| Formula | Symmetry | System | expt. | Functional | Remark | Result |
|---|---|---|---|---|---|---|
| orthorhombic Ti3Ta2Rh | Cmmm, No. 65 | - | - | DFT-r2SCAN | - | magnetic moment 0.00 Bohr magnetons per atom |
| monoclinic Ca2Ag3Au2 | C2/m, No. 12 | - | - | DFT-r2SCAN | - | C44 37.7 GPa; C55 19.6 GPa; C66 25.8 GPa; C15 0.5 GPa; C25 13.7 GPa; C35 -1.9 GPa |
| rhombohedral TiVS3 | R-3, No. 148 | - | - | DFT-r2SCAN | - | C11 154 GPa; C12 47.8 GPa; C13 65.4 GPa; C33 161 GPa; C44 77.7 GPa; C14 -11.1 GPa |
| orthorhombic CaAg | Cmcm, No. 63 | - | - | DFT-HSE06 | without LO-TO splitting | highest optical phonon frequency at Γ 169 cm⁻¹ |
| NiCoMnF6 | P42nm | - | - | r²SCAN+U | - | ω_max 522 cm⁻¹; zone-center wavenumber νLO of the highest longitudinal mode 521 cm⁻¹; ⟨ωph⟩ 267 cm⁻¹; Debye characteristic temperature from the first moment of the phonon spectrum 512 K; maximum phonon gap width Δω_max 0 cm⁻¹; ZPE 49.7 meV/atom |
| triclinic Mg5W2N7 | P-1, No. 2 | treated as non-magnetic | - | DFT-r2SCAN | - | V/N 10.1 Å^3/atom |
| brannerite-type thorium titanate | - | - | density = 6.08 g/cm³ (synthetic, solid-state reaction at 1610 C, X-ray diffraction) | DFT-HSE06 | - | calculated minimum direct band gap 4.99 eV; calculated band-gap energy (incl. SOC) 4.65 eV; mass density 6.11 g cm⁻³; formation energy with respect to competing phases -2 meV/atom |
| cubic CaCu3Ir4O12 | Im-3, No. 204 | neutral vacancy on the Cu sublattice, copper chemical potential at its upper limit | - | DFT-r2SCAN | - | E_f (unrelaxed) 2.43 eV; Δμ_tot 2.8 μB |